Calculated properties

* Rb2PtSeS [Imm2, #44]: r2SCAN+rVV10 calculated smallest direct band-gap energy Eg,dir 2.02 eV, calculated band-gap energy (incl. SOC) 1.32 eV
* Y2O2(O2) [P-3m1, #164], temperature: 600, bands: hse06, doping: 21: Boltzmann transport at a constant relaxation time (r2SCAN's bands fitted to HSE06's, with spin-orbit coupling) thermoelectric power for 10²¹ electrons/cm³ at 600 K assuming a constant relaxation time -79 μV K⁻¹, conductivity mass for n-type doping of 10²¹ cm⁻³ at 600 K 0.87 m_e, Nv*K* at 600 K for an electron density of 10²¹ cm⁻³ 2.0, (S²σ)_max for electron doping (CRTA, τ = 10 fs, T = 600 K) 20.4 μW/(cm K²), maximum n-type power factor along the best axis at 600 K (τ = 10 fs) 21.0 μW/(cm K²), n-type power factor anisotropy at 600 K (best-axis peak over worst-axis value at the same doping) 1.1
* ordered BeSn0.5Ge0.5P2 [I-4, #82], (110) surface plane, P-terminated, with BeSn beneath, from the bulk band edges: r2SCAN meta-GGA surface ionisation energy 5.34 eV
* At3Cl2 [P1]: r2SCAN+rVV10 heat of formation -0.22 eV atom⁻¹
* Er3CuGeS7 [P63, #173], calculated at 300 K: r2SCAN meta-GGA force from third-order IFCs as % of that from second-order IFCs at classical thermal displacements 17, four-phonon scattering as a percentage of all scattering of heat-carrying phonons 8, percentage contribution of tunneling to thermal conductivity 10
* Si0.65Mg0.35O1.65 glass: r2SCAN+rVV10 (remark: a learned potential made the glass) average Born effective charge of Mg 2.02 e, average Born effective charge of O -1.66 e, average Born effective charge of Si 3.12 e
* SnO on In2Se3-oct: r2SCAN+rVV10 with HSE06 band edges band offset CBM(SnO) − CBM(In2Se3-oct) 3.01 eV
* NF3 [I-43m], (111) surface: r2SCAN+rVV10 E_surf 0.08 J/m^2